Simulation summary

Within PET-OMat-S (machine-learned potential), GdCoIn₅ in P4/mmm is found to have a volume of the unit cell of 159.8 Å³ and a number of atoms in the cell of 7. Within PBEsol, FeRuP₂ in Imm2 is found to have a unit cell volume of 99.20 Å³ and a number of atoms in the cell of 8. Within PBE, In3AlP2As2 in Pm is found to have a volume of the conventional unit cell of 212.7 Å³ and a number of formula units Z of 1. TlBa16Cu31O32 in C2/m was studied in HSE06, where its unit cell volume equals 2707 Å³, its number of atoms in the cell equals 160 and its volume per atom equals 16.92 Å³. TaPt5 in Cmmm was studied in PBEsol, where its volume of the unit cell equals 183.6 Å³ and its number of formula units Z equals 2. Within r2SCAN, PrAgAl₃ in I4mm (remark: doubtful: the cell isn't fully relaxed) is found to have a unit-cell volume of 205.0 Å³ and a number of formula units Z of 2. TbAl2 in Fd-3m was studied in BEEF-vdW, where its volume of the unit cell (24 atoms) equals 487.9 Å³. Within PBEsol, Rb₂MgC₂O₆ in R3̄m is found to have a cell volume V (hexagonal axes) of 430.0 Å³ and a number of formula units Z of 3. Within PET-OMAD-S (machine-learned potential), SiGe₇ in P3m1 is found to have a unit-cell volume of 178.9 Å³, a number of formula units Z of 1 and a volume per atom of 22.37 Å³. Within PBEsol, ScAlN2 in P3m1 is found to have a volume of the conventional unit cell of 49.06 Å³ and a number of formula units Z of 1. Ti₃WC₄ in C2/m was studied in r2SCAN, where its unit-cell volume (Z = 2) equals 162.1 Å³. Within PBE, WAg in Cmmm is found to have a unit cell volume of 67.36 Å³, a number of atoms in the cell of 4 and a volume per atom of 16.84 Å³. Within r2SCAN+rVV10, Na4BaO3 in R-3m is found to have a unit-cell volume (hexagonal axes, Z = 3) of 372.5 Å³ and a volume per atom of 15.52 Å³. Within PBEsol, MgGeO₃ (magnesium metagermanate) in R32 is found to have a cell volume V (hexagonal axes, Z = 6) of 290.8 Å³. Within GFN1-xTB (tight binding), ZrGeSi₄N₈ in Pm is found to have a conventional cell volume of 167.5 Å³ and a number of formula units Z of 1. CdPtRh₂O₆ in Cmmm was studied in r2SCAN, where its cell volume V equals 228.8 Å³ and its number of formula units Z equals 2. Within MACE-MPA-0 (machine-learned potential), AgInGeO4 in I-4 is found to have a cell volume V (Z = 2) of 243.3 Å³. NbCo₂ in P6₃/mmc was studied in PBEsol, where its conventional cell volume (Z = 4) equals 147.1 Å³. ZnGeAs₂ (zinc germanium arsenide) in Pna2₁ was studied in PBEsol, where its volume of the unit cell equals 357.5 Å³ and its number of atoms in the cell equals 16. Within r2SCAN+rVV10, SbSiTe₄ in P1̄ is found to have a conventional cell volume of 2359 Å³ and a number of atoms in the cell of 72. Within r2SCAN, Zn₂GePbAs₄ in Fmm2 is found to have a volume of the conventional unit cell of 783.7 Å³ and a number of formula units Z of 4. Within BLYP, Sc₃Pb in I4/mmm is found to have a unit-cell volume (8 atoms) of 198.4 Å³. SrMg₂AlN₃ in Pnnm was studied in r2SCAN, where its volume of the conventional unit cell equals 369.0 Å³, its number of formula units Z equals 4 and its volume per atom equals 13.18 Å³. Within MACE-MPA-0 (machine-learned potential), Ni₄Co₂AuIn₃ in Pm is found to have a volume of the conventional unit cell (10 atoms) of 160.1 Å³.